{"formula": "Ba4Ir2O9", "sg": "P321", "case": "double counting: fixed, bands: pbesol, kelvin: 600", "xc": "PBEsol+DMFT at 600 K with a fixed double counting", "percentage of magnetic-ion-derived states at the poorer edge of the DMFT gap E_g, reported as 0 if E_g is zero or set by a wide band [%]": 0.00}
{"formula": "tetragonal Ti₃Mn₂Ag", "sg": "P4/mmm", "xc": "PBEsol+DMFT at 600 K with a fixed double counting", "percentage of magnetic-ion-derived states at the poorer edge of the DMFT gap E_g, reported as 0 if E_g is zero or set by a wide band [%]": 0.00, "DMFT lasting moment m averaged over the Mn sites [Bohr magnetons]": 0.19}